Calculated properties

NiCr in Pmma | PBEsol+DMFT | Sommerfeld parameter γ 8.214 mJ/(mol K²)
ordered NiTe0.25S0.75 in Pm | PBEsol+DMFT | Sommerfeld parameter γ 4.444 mJ/(mol K²)